Calculated properties

Compound	Theory	Remark	Vibrational entropy at 300 K [k_B per atom]	Zero-point energy [meV/atom]
a-Ta₂O₅-Ga₂O₃-HfO₂ (19.8 mol% HfO₂ and 15.3 mol% Ga₂O₃, balance Ta₂O₅)	r2SCAN+rVV10	a learned potential made the glass	2.45	71.5
amorphous Fe62Zr20P18	r2SCAN meta-GGA	a learned potential made the glass	3.58	37.5
a-Si₀.₅₄Y₀.₄B₀.₀₆O₀.₉₈N₀.₅₃	r2SCAN+rVV10	a learned potential made the glass	1.88	91.1
amorphous Si90Zr10 oxynitride with 42% N	r2SCAN+rVV10	a learned potential made the glass	1.49	104
a-Sb₅₀Se₃₃Ge₁₇	r2SCAN+rVV10	a learned potential made the glass	5.30	22.4
a-SiO₂-Al₂O₃-P₂O₅ (25.2 mol% Al₂O₃ and 7.3 mol% P₂O₅, balance SiO₂)	r2SCAN+rVV10	a learned potential made the glass	1.68	101
a-HfO₂-ZrO₂-Lu₂O₃-TiO₂ (30.9 mol% ZrO₂, 8.5 mol% TiO₂ and 6.4 mol% Lu₂O₃, balance HfO₂)	r2SCAN+rVV10	a learned potential made the glass	2.38	67.7
a-Se₃₇Si₃₄Te₂₉	r2SCAN+rVV10	a learned potential made the glass	4.47	36.2
Ni₅₀Mo₃₂W₁₈ amorphous alloy	r2SCAN meta-GGA	a learned potential made the glass; some cells are partly ordered	3.94	32.6
a-Si₀.₆₃N₀.₁₈H₀.₁₉ (ρ = 2.310 g/cm³)	r2SCAN+rVV10	a learned potential made the glass	1.76	105
Co₇₁B₁₆Nb₁₃ amorphous alloy	r2SCAN meta-GGA	a learned potential made the glass	3.19	45.2
amorphous Ta68Zr18Al14 oxide	r2SCAN+rVV10	a learned potential made the glass	2.32	73.7
amorphous Si57H43 at 1.769 g/cm³	r2SCAN+rVV10	a learned potential made the glass	1.80	124
a-La₀.₇₅Mg₀.₂₅O₁.₁₂N₀.₁₇	r2SCAN+rVV10	a learned potential made the glass	3.03	51.7
amorphous Si65La30Al5 oxynitride with 19% N	r2SCAN+rVV10	a learned potential made the glass	2.02	90.1
a-Se₇₅Ge₁₇As₈	r2SCAN+rVV10	a learned potential made the glass	5.00	27.2
a-Ta₂O₅-HfO₂ (48.5 mol% HfO₂, balance Ta₂O₅)	r2SCAN+rVV10	a learned potential made the glass	2.48	70.7
a-As₃₉Se₃₇Sb₂₄	r2SCAN+rVV10	a learned potential made the glass	5.11	24.3
amorphous Fe84P16	r2SCAN meta-GGA	a learned potential made the glass	3.37	40.1
a-Sn₀.₆₈Zn₀.₃₂O₁.₆₈	r2SCAN+rVV10	a learned potential made the glass	2.48	66.0
amorphous Ge29Sn12Si9Te50	r2SCAN+rVV10	a learned potential made the glass	5.38	23.2
a-B₀.₅₈Si₀.₂₄Y₀.₁₈O₀.₇₆N₀.₅₇	r2SCAN+rVV10	a learned potential made the glass	1.56	115
a-ZrO₂-PbO (49 mol% PbO, balance ZrO₂)	r2SCAN+rVV10	a learned potential made the glass	3.10	55.6
a-SiO₀.₀₇N₁.₂₉	r2SCAN+rVV10	a learned potential made the glass	1.179	112